DFT results

Task: estimate the PBEsol result for rhombohedral Bi2HfMgO6 (space group R3) (shear strain of +3% between the [11-20] and [0001] directions).
Answer: lowest zone-center optical phonon frequency (negative if imaginary) 72.48 cm⁻¹

Q: What does r2SCAN+rVV10 give for tetragonal BaCdCl4 (space group P4/nbm)?
A: The conduction-band effective mass is 0.54 m_0.

Task: estimate the r2SCAN with HSE06 band edges result for Mg on Cu's site in CuAl3As2Se2 (space group P-4m2) (in the growth that favours it most).
Answer: energy of defect formation with the Fermi level at the gap centre 0.67 eV

Task: estimate the HSE06 result for a Si_i center in thortveitite (scandium disilicate) (remark: further charges may be stable).
Answer: (+4/+2) thermodynamic transition level above the valence band edge 3.22 eV, (+4/+2) thermodynamic transition level below the conduction band edge 3.17 eV, (+2/+1) thermodynamic transition level above the valence band edge 4.26 eV, (+2/+1) thermodynamic transition level below the conduction band edge 2.13 eV, (+1/0) thermodynamic transition level above the valence band edge 4.47 eV and donor ionization energy (+1/0) 1.92 eV

Task: estimate the HSE06 result for rhombohedral Gd6O12W (space group R-3).
Answer: calculated smallest direct gap 4.46 eV and calculated electronic band gap Eg with SOC included 4.27 eV

Task: estimate the LDA result for the tetragonal Bi4Ni(100) surface (space group P4/nbm) (13.0 Å thick) (remark: doubtful: it includes the strain energy of another functional's geometry).
Answer: surface energy γ 0.5 J m⁻²

Q: What does r²SCAN give for trigonal IrMgSiZn (space group P-3m1)?
A: The N(EF) including spin-orbit coupling is 0.17 per eV per atom and the cohesive energy with SOC is 4.09 eV/atom.

Q: What does r2SCAN+U give for triclinic MnO14P4V (space group P1)?
A: The Mn 3d PDOS per atom integrated over occupied states is 4.8, the VBM-referenced center of mass of the occupied Mn 3d partial DOS is -3.51 eV, the V 3d PDOS per atom integrated over occupied states is 2.8, the VBM-referenced center of mass of the occupied V 3d partial DOS is -5.14 eV, the P 3p PDOS per atom integrated over occupied states is 1.1 and the VBM-referenced center of mass of the occupied P 3p partial DOS is -6.12 eV.

Q: What does r2SCAN+U give for triclinic FeMg7O16Si4 (space group P-1)?
A: The hole effective mass along [100] is 31 m_0.

Task: estimate the r²SCAN result for the tetragonal AgCa2Y(110) surface (space group P4mm) (7.7 Å thick) (remark: doubtful).
Answer: N(E) within ~0.2 eV of EF 1.081 states/eV per atom

Q: What does r2SCAN+rVV10 give for cubic NiAl(110) on top of rhombohedral KNdS2(10-14)?
A: The shortest nearest-neighbor distance across the interface is 2.45 Å and the interface dipole Δ is 1.63 eV.

Q: What does r²SCAN give for tetragonal B2Fe5Sc2W (space group P4/mbm)?
A: The volume dependence of the magnetic moment, ∂ln m/∂ln V is 2.06 and the B is 140 GPa.